| Formula | Symmetry | Functional | Maximum polar-mode LO frequency ω_LO [1/cm] |
|---|---|---|---|
| In2AlAsSe3 | Cm | r²SCAN and r²SCAN+rVV10 | 429 |